Nb10SnPb (C2/m) ([100] axis strained by -2.25%, remaining dimensions unchanged) was studied in PBEsol+DMFT, where its largest paramagnetic-state d-shell local moment at long times equals 0.138 Bohr magnetons, its largest instantaneous d-electron local moment equals 1.749 Bohr magnetons and its m*/m_band equals 1.110.
CaBi2SnO8 (Cmmm) was studied in r2SCAN, where its energy above the convex hull equals 71 meV/atom, its cohesion energy equals 4.25 eV per atom, its mass density equals 7.19 g/cm^3 and its DFT+SOC formation energy equals -1.453 eV per atom.
Within r2SCAN+rVV10, Ca2Si5N8 (Cc) is found to have a mass density of 3.08 g/cm^3, a decomposition energy ΔEd (compound minus competing phases) of -32 meV/atom and a cohesion energy of 5.92 eV per atom.
Sc4Ga3Si (Pmm2) was studied in r2SCAN, where its saturation magnetization equals 0.040 T and its spin polarization at EF equals 0.0 %.
L10 IrMn ([110]–[001] shear strain: +3.6%) was studied in rSCAN, where its magnetic moment per atom equals 0.00 μ_B/atom.
Y2CoPtSi4 (Amm2) was studied in r2SCAN, where its mean Bader basin volume V_Bader of Y equals 14.9 Å³, its mean Bader basin volume V_Bader of Co equals 15.2 Å³, its mean Bader basin volume V_Bader of Pt equals 25.0 Å³ and its mean Bader basin volume V_Bader of Si equals 16.6 Å³.
Holes in euclase (BeAlSiO4(OH)) was studied in HSE06 with spin–orbit coupling, where its max. power factor/τ (T = 300 K) equals 17 ×10¹⁰ W/(m K² s), its max. power factor/τ (T = 600 K) equals 26 ×10¹⁰ W/(m K² s) and its max. power factor/τ (T = 900 K) equals 29 ×10¹⁰ W/(m K² s).
V2CrRuN4 (P3m1) (-1.2% uniaxial strain along [1-100]) was studied in PBEsol, where its computed electronic band gap equals 0.00 eV.
ZnNiPt2O6 (Cmmm) (600 K) was studied in r2SCAN+U, where its lattice thermal conductivity equals 11 W m⁻¹ K⁻¹, its lattice contribution to thermal conductivity in the isotopically pure limit equals 11 W m⁻¹ K⁻¹, its κL at 100 nm grain size equals 6.7 W m⁻¹ K⁻¹, its lattice component of thermal diffusivity equals 3.1 mm²/s, its isochoric heat capacity per unit volume equals 3.55 MJ/(m³ K) and its anharmonic phonon line width in % of frequency (heat-capacity-weighted average) equals 2.7.
Ge2As2S7 (Fdd2) was studied in r2SCAN, where its magnetic moment per atom equals 0.00 μ_B/atom.
Within HSE06, C16H14Cl2O3 (P21) is found to have a computed electronic band gap of 3.33 eV.
RuPdIn2 (P4/mmm) was studied in r2SCAN, where its plasma frequency equals 5.05 eV, its rms band velocity at the Fermi level equals 8.29 ×10⁵ m/s, its ρ·λ equals 16.3 ×10⁻¹⁶ Ω m², its lowest plasma frequency ωp equals 4.22 eV, its largest intraband plasma frequency equals 5.42 eV and its best-axis ρλ equals 13.9 ×10⁻¹⁶ Ω m².
the Pd2Se3(010) surface (Cmcm) (top layer 2 Se, then Se, from the bulk band edges) was studied in r2SCAN+rVV10, where its surface electron affinity (EA) equals 4.65 eV.
Within TM, Ir2NiCu2Al3 (Cmm2) is found to have a near-Fermi-level density of states (DOS, window half-width ≈ 0.4 eV) of 0.526 states/eV per atom.
Mg2CoGa3 (Cmcm) was studied in r2SCAN, where its Fermi-level density of states equals 0.35 per eV per atom.
Within r2SCAN+rVV10, 1T-platinum diselenide is found to have an rms displacement of Pt along c at 298 K of 0.105 Å, an rms displacement of Pt perpendicular to c at 298 K of 0.064 Å, an rms displacement of Se along c at 298 K of 0.105 Å and an rms displacement of Se perpendicular to c at 298 K of 0.079 Å.